Computed values

[DFT (PBEsol)] AlNbO8ScTa (P2): conventional cell volume (Z = 1) = 128.9 Å³, volume per atom = 10.74 Å³
[r2SCAN meta-GGA] Mg6SeSTe4 (Cm): conventional cell volume = 726.0 Å³, number of atoms in the cell = 24, volume per atom = 30.25 Å³
[r2SCAN meta-GGA] Sc3Zr3Al2 (Pmmm): conventional cell volume = 169.4 Å³, number of formula units Z = 1
[r2SCAN meta-GGA] LiAc2CuO2Se2 (P-4m2): conventional cell volume = 158.3 Å³, number of atoms in the cell = 8, volume per atom = 19.79 Å³
[r2SCAN meta-GGA] Bi2HfZr3 (Cmmm): conventional cell volume = 277.9 Å³, number of formula units Z = 2, volume per atom = 23.16 Å³
[DFT (PBEsol)] Ag2H9Sr3 (P-3m1): conventional cell volume (14 atoms) = 168.7 Å³, volume per atom = 12.05 Å³
[r²SCAN+SOC] Mg3N6TiZr2 (C2/m): conventional cell volume = 262.1 Å³, number of atoms in the cell = 24
[DFT (PBEsol)] Cr2MoN4Nb2W3 (I4mm): conventional cell volume = 280.2 Å³, number of atoms in the cell = 24